First-principles data

Calculations on Fe2PtAu in Pmmm with DFT (r2SCAN) yield an interband imaginary permittivity ε″ at 0.5 eV of 24, an interband imaginary permittivity ε″ at 0.75 eV of 21, an interband imaginary permittivity ε″ at 1 eV of 23, an interband imaginary permittivity ε″ at 1.25 eV of 27, an interband imaginary permittivity ε″ at 1.5 eV of 28 and an interband imaginary permittivity ε″ at 2 eV of 22. Calculations on BaCa2Ru2O7 in P4_2/mnm with r²SCAN+rVV10 yield a volumetric mass density of 5.81 g/cm^3, an energy relative to competing phases of 52 meV per atom, an E_coh of 5.61 eV atom⁻¹ and a density of states at the Fermi level of 0.21 per eV per atom. Calculations on Rh3S8 in P2_1/c with DFT (r2SCAN) yield a Rh 4d electron count per atom (filled states) of 7.9, a mean energy of the filled rhodium 4d states measured from the Fermi level of -3.83 eV, a S 3p electron count per atom (filled states) of 4.2 and a mean energy of the filled sulfur 3p states measured from the Fermi level of -5.29 eV. With r²SCAN with HSE06 band edges, we obtain for As on the S site in Cu6As4S9 in P1 (site 1a at 0.25 0.49 1.01, in the growth that favours it most) a ΔHf (EF = E_VBM + Eg/2) of 0.15 eV. With the RPA on the bulk modulus (on r²SCAN's orbitals), we obtain for Ca2Cu2Si in C2/c a bulk modulus K calculated within the RPA of 61.2 GPa. With DFT-PBEsol, we obtain for Sn5Pb3O12 in P1 a formation enthalpy of -1.26 eV atom⁻¹. With DFT (r2SCAN), we obtain for Ca3MgU2N6 in C2/m a magnetization M of 0.00 μB/atom. Calculations on amorphous silicon aluminum oxynitride (Al/(Si+Al) = 0.4, N/(N+O) = 0.11) with r²SCAN+rVV10 (remark: a learned potential made the glass) yield a κ_min (Cahill-Pohl, 300 K) of 1.2 W/mK, a high-temperature k_min from the Cahill model of 1.5 W/mK, a compressional wave velocity of 6.98 km/s and a transverse speed of sound of 3.99 km/s. Calculations on BaPd4In2Sn in R-3m with DFT (r2SCAN) yield a real permittivity ε′ at 633 nm of -6.7 and a dielectric loss factor ε″ at 633 nm wavelength of 9.6. Calculations on HgGa2Se3S in P1 with r²SCAN+rVV10 yield a bulk elastic modulus of 42 GPa. With DFT (r2SCAN), we obtain for Mo16Co16Ga15 in I-43m a calculated band-gap energy of 0.00 eV. With DFT (r2SCAN), we obtain for Ba2Cu6P3 in P-62m a Ba 5d contribution to N(EF) in states per eV per Ba atom of 0.19, a Cu 3d contribution to N(EF) in states per eV per Cu atom of 0.033 and a P 3p contribution to N(EF) in states per eV per P atom of 0.085. Calculations on catamarcaite Cu6GeWS8 with DFT (r2SCAN) yield an energy above the hull (EAH) of 0.0 meV per atom, an E_coh of 4.16 eV atom⁻¹, a volumetric mass density of 4.91 g/cm^3 and a heat of formation with spin-orbit effects included of -0.481 eV atom⁻¹. Experiment gives it a density of 4.892 g/cm³ (catamarcaite, hexagonal, calculated from X-ray cell). Calculations on Os(0001) deposited on LiGaO2(010) with r²SCAN+rVV10 with HSE06 band edges yield an electron injection barrier of 1.90 eV. Calculations on Np2SnCl8 in C2/m with r²SCAN+rVV10 yield a Np spin moment magnitude (with SOC) of 3.56 μB and a total ms (with SOC) of 7.76 μB per formula unit. With DFT (r2SCAN), we obtain for BaTi4N6 in Cmcm a shear modulus of 114 GPa, an elastic modulus (E) of 289 GPa, a Poisson ratio (ν) of 0.26, a volumetric mass density of 5.43 g/cm^3, a B of 202 GPa and a universal anisotropy of 0.24.